Calculated properties

| crystal | space group | system | functional | remark | result |
|---|---|---|---|---|---|
| La$_{3}$CuSiS$_{7}$ | No. 173 | - | r²SCAN | - | volume 23 Å³/atom |
| Pt2CuGa | Pmmm | - | HISS+SOC | - | density of states within about 0.2 eV of the Fermi level 0.188 states/eV per atom; mean Fermi velocity 11.41 10⁵ m/s |
| Ba$_{2}$AgNi$_{3}$F$_{12}$ | No. 12 | - | r²SCAN+U | - | mean Bader basin volume (Ag) 15.6 Å³; mean Bader basin volume (Ba) 26.2 Å³; mean Bader basin volume (Ni) 8.7 Å³; mean Bader basin volume (F) 13.4 Å³ |
| BaLaAu2 | P21/m | - | r²SCAN | - | nearest neighbours (Au–Au) 3.00 Å; nearest neighbours (La–Au) 3.13 Å; nearest neighbours (Ba–Au) 3.26 Å |
| Y$_{2}$Au$_{5}$F$_{21}$ | No. 13 | - | r²SCAN | - | electron density of states mass 6.2 m_e; effective density of conduction states at 300 K 3.8e+20 per cm³; distance to the next conduction band 0.00 eV; hole mass 28 m_e; hole density of states mass 20 m_e; effective density of valence states at 300 K 2.2e+21 per cm³ |
| YRh$_{2}$B | No. 180 | - | r²SCAN | - | mean Bader basin volume (Y) 14.2 Å³; mean Bader basin volume (Rh) 19.4 Å³; mean Bader basin volume (B) 8.6 Å³ |
| Ce$_{2}$TaWN$_{6}$ | No. 14 | - | r²SCAN | - | net moment 0.0 μB/atom |
| ScPd$_{2}$Cu$_{3}$ | No. 15 | - | r²SCAN | - | permittivity at 633 nm (ε1) -0.11; permittivity at 633 nm (ε2) 17 |
| Sr$_{2}$AuSn | No. 11 | - | r²SCAN | - | colour CIELAB (L*) 75; colour CIELAB (a*) 3; colour CIELAB (b*) 7; colour CIELAB (C*) 7 |
| Na$_{3}$MnCr$_{3}$S$_{8}$ | No. 166 | - | HSE | - | theoretical least direct gap 1.40 eV |
| HoMo$_{3}$B$_{7}$ | No. 62 | - | r²SCAN | - | states at the Fermi level per eV per atom of its element (Ho 5d) 0.18; states at the Fermi level per eV per atom of its element (Mo 4d) 0.57; states at the Fermi level per eV per atom of its element (B 2p) 0.085 |
| Cd$_{3}$Sn$_{2}$Se$_{2}$Te$_{3}$ | No. 12 | on the lattice of Pb3Sn2Se2Te3 | HISS | doubtful | theoretical smallest direct gap 1.071 eV |
| Ag$_{4}$BC | No. 123 | - | PET-OMat-S (machine-learned potential) | - | lowest optical phonon at the zone centre (negative if imaginary) -33.55 cm⁻¹ |
| Ni$_{2}$Mn$_{3}$W(PO$_{4}$)$_{6}$ | No. 1 | - | r²SCAN+U | - | elastic constant (C11) 139 GPa; elastic constant (C12) 92.4 GPa; elastic constant (C13) 83.7 GPa; elastic constant (C22) 179 GPa; elastic constant (C23) 86.4 GPa; elastic constant (C33) 184 GPa |
| VSn$_{2}$S$_{5}$Se | No. 156 | on the lattice of ZrSn2S5Se | rVV10 | - | net moment 0.1 μB/atom |
| Cs$_{5}$PS$_{4}$Cl$_{2}$ | No. 38 | - | r²SCAN+rVV10 | - | nearest neighbours (P–S) 2.05 Å; nearest neighbours (Cs–S) 3.35 Å; nearest neighbours (Cs–Cl) 3.41 Å |
| Pd$_{6}$In$_{2}$B | No. 225 | - | r²SCAN | - | plasma frequency 4.22 eV; rms Fermi velocity 5.14 ×10⁵ m/s; resistivity times mean free path 15.3 ×10⁻¹⁶ Ω m² |
| Rb3Ga(IO3)6 | P-1 | - | r²SCAN | - | field gradient Vzz (Ga) 2.15 ×10²¹ V/m²; field gradient's asymmetry (Ga) 0.45; quadrupole coupling size (Ga) 8.91 MHz; highest NQR line (Ga) 4.61 MHz |
| MnZr$_{2}$Se$_{4}$ | No. 12 | - | r²SCAN | - | energy of formation -1.4 eV/atom |
| Ba$_{7}$H$_{12}$F$_{2}$ | No. 174 | - | HSE | - | theoretical least direct gap 4.49 eV; theoretical band gap with spin-orbit coupling 4.40 eV |
| CsWCl$_{6}$ | No. 15 | - | r²SCAN+U+rVV10 | - | vibrational free energy (50 K) 28 meV/atom; vibrational free energy (100 K) 22 meV/atom; vibrational free energy (200 K) -2 meV/atom; vibrational free energy (298 K) -37 meV/atom; vibrational free energy (600 K) -188 meV/atom; vibrational free energy (1000 K) -446 meV/atom |
| VTiSi$_{4}$ | No. 22 | - | r²SCAN | - | lattice constant a 4.662 Å; lattice constant b 8.085 Å; lattice constant c 8.416 Å; density 4.421 g/cm³; mean distance to the nearest neighbour 2.487 Å; shortest distance from V to its first shell of neighbours 2.512 Å |
| Tl$_{2}$ReF$_{6}$ | No. 164 | - | r²SCAN shifted to the HSE06 gap | - | refractive index at long wavelengths 1.76; electronic permittivity 3.10; refractive index at 589 nm 1.79; birefringence at long wavelengths 0.031; birefringence at 589 nm 0.033; Abbe number 43 |
| rhombohedral In$_{6}$WO$_{12}$(11-20) deposited on trigonal Pr$_{2}$O$_{2}$S(01-11) | - | - | r²SCAN+rVV10 | - | work of separation 1.20 J/m²; shortest distance across 2.17 Å; interface dipole -0.56 eV |